{"compound": "BaAlH4Br", "space_group": "R3m", "method": "DFT (r2SCAN)", "volume of the conventional unit cell (hexagonal axes, 21 atoms) [Å³]": 417.9}
{"compound": "monoclinic KCoSi2O6", "space_group": "C2", "method": "DFT (r2SCAN)", "unit cell volume (40 atoms) [Å³]": 616.4, "volume per atom [Å³]": 15.41}
{"compound": "LaTaN2O", "space_group": "Pbcm", "method": "SevenNet-l3i5 (machine-learned potential)", "conventional cell volume (Z = 4) [Å³]": 268.3, "volume per atom [Å³]": 13.42}
{"compound": "tetragonal Zr2Co", "space_group": "I4/mcm", "method": "DFT (r2SCAN)", "unit cell volume (12 atoms) [Å³]": 220.6, "volume per atom [Å³]": 18.39}
{"compound": "monoclinic Ta2W4Mo", "space_group": "Cm", "method": "DFT-PBEsol", "unit-cell volume [Å³]": 225.2, "number of atoms in the cell": 14, "volume per atom [Å³]": 16.09}
{"compound": "monoclinic SrCaP4", "space_group": "C2", "method": "PET-OMat-S (machine-learned potential)", "remark": "doubtful: it relaxed to a cell whose proportions differ from the given one's by over 8%", "unit cell volume [Å³]": 266.4, "number of formula units Z": 2}
{"compound": "YPdZnGe2", "space_group": "I-4m2", "method": "hybrid DFT (HSE06)", "unit cell volume [Å³]": 180.1, "number of atoms in the cell": 10}
{"compound": "monoclinic Ni2GeSi", "space_group": "P21/m", "method": "DFT-PBE", "cell volume (8 atoms) [Å³]": 105.0, "volume per atom [Å³]": 13.12}
{"compound": "rhombohedral Fe4NiGa2", "space_group": "R-3m", "method": "DFT-PBEsol", "volume of the conventional unit cell (hexagonal axes) [Å³]": 243.8, "number of atoms in the cell": 21}
{"compound": "monoclinic Hg2Zn2STe2Se", "space_group": "Pm", "method": "DFT (r2SCAN)", "volume of the conventional unit cell (8 atoms) [Å³]": 223.9, "volume per atom [Å³]": 27.99}
{"compound": "orthorhombic Cs2SiP2", "space_group": "Ibam", "method": "DFT (r2SCAN)", "volume of the conventional unit cell (20 atoms) [Å³]": 668.8}
{"compound": "Ag5In", "space_group": "P4/mmm", "method": "DFT-PBEsol", "cell volume (6 atoms) [Å³]": 105.6, "volume per atom [Å³]": 17.60}
{"compound": "Ga2AlP3", "space_group": "Cc", "method": "DFT-PBEsol", "cell volume V (Z = 4) [Å³]": 485.3}
{"compound": "HfAuAl", "space_group": "P63/mmc", "method": "DFT-PBEsol", "cell volume V (6 atoms) [Å³]": 105.2}
{"compound": "BaSrCu2S2F2", "space_group": "P4mm", "method": "BEEF-vdW", "unit cell volume [Å³]": 149.9, "number of formula units Z": 1}
{"compound": "PtAg3", "space_group": "Pm-3m", "method": "OFR2", "volume of the conventional unit cell [Å³]": 64.91, "number of atoms in the cell": 4}
{"compound": "tetragonal BaAcO2Br", "space_group": "I4mm", "method": "r2SCAN+rVV10", "cell volume (10 atoms) [Å³]": 246.9, "volume per atom [Å³]": 24.69}
{"compound": "orthorhombic K3OCl", "space_group": "Pnma", "method": "r2SCAN+rVV10", "volume of the conventional unit cell (20 atoms) [Å³]": 522.8, "volume per atom [Å³]": 26.14}
{"compound": "zinc-blende ZnTe", "method": "DFT (r2SCAN)", "volume of the unit cell [Å³]": 228.8, "number of formula units Z": 4}
{"compound": "orthorhombic YAg", "space_group": "Cmcm", "method": "hybrid DFT (HSE06)", "conventional cell volume (8 atoms) [Å³]": 199.6, "volume per atom [Å³]": 24.95}
{"compound": "zinc-blende beryllium selenide", "method": "r2SCAN+D4", "conventional cell volume (8 atoms) [Å³]": 136.1}
{"compound": "Ta3NbC2", "space_group": "Pm", "method": "MACE-MPA-0 (machine-learned potential)", "cell volume V [Å³]": 83.30, "number of atoms in the cell": 6}
{"compound": "monoclinic Tl2MgCl8", "space_group": "C2/m", "method": "r2SCAN+rVV10", "unit cell volume (Z = 2) [Å³]": 577.9}
{"compound": "monoclinic Ba3AuP", "space_group": "P21/m", "method": "r2SCAN+rVV10", "conventional cell volume [Å³]": 435.8, "number of formula units Z": 2}
{"compound": "Sn", "space_group": "R-3m", "method": "SOGGA", "volume of the conventional unit cell (hexagonal axes, 9 atoms) [Å³]": 232.6, "volume per atom [Å³]": 25.84}
{"compound": "tetragonal TaNb2Si2", "space_group": "P4/mbm", "method": "DFT (r2SCAN)", "cell volume V (Z = 2) [Å³]": 157.7, "volume per atom [Å³]": 15.77}
{"compound": "cubic Ba2ZnTeO6", "space_group": "Fm-3m", "method": "PET-OMAD-S (machine-learned potential)", "cell volume V (40 atoms) [Å³]": 547.4}
{"compound": "cubic ZrRuCoGa", "space_group": "F-43m", "method": "SCAN", "unit-cell volume [Å³]": 229.9, "number of atoms in the cell": 16}
{"compound": "tetragonal CdSnO2", "space_group": "P4/nmm", "method": "PET-OMat-S+D3(BJ) (machine-learned potential)", "unit cell volume [Å³]": 128.1, "number of formula units Z": 2, "volume per atom [Å³]": 16.02}
{"compound": "monoclinic MgNbVO2F8", "space_group": "Cm", "method": "SCAN+rVV10", "cell volume V [Å³]": 373.2, "number of atoms in the cell": 26}
{"compound": "rhombohedral MgZrN2", "space_group": "R-3m", "method": "DFT-PBEsol", "volume of the unit cell (hexagonal axes) [Å³]": 135.8, "number of formula units Z": 3}
{"compound": "Zn2Ga2Al2As4SeS", "space_group": "P3m1", "method": "hybrid DFT (HSE06)", "unit cell volume (12 atoms) [Å³]": 270.8, "volume per atom [Å³]": 22.57}